DFT-r2SCAN gives a (10-1) slab of ScPdF6 in P-1, no. 2 (F-terminated, with 2 F beneath, from the bulk band edges) a surface electron affinity of 7.04 eV.

N12-SX gives Mg substituting for P in a sheet of AgP2VS6 (1 in 4) (remark: not the ground state; doubtful) an electron affinity of 5.50 eV.

DFT-HSE06 predicts that a (102) slab of MnBaSbF in P4/nmm, no. 129 (MnF-terminated, with Sb beneath, from the bulk band edges) has a surface electron affinity of 2.36 eV.

DFT-HSE06 predicts that the (100) surface of YCrS3 in Pnma (ending in 2 S over Y, from the bulk band edges) has a surface electron affinity of 5.04 eV.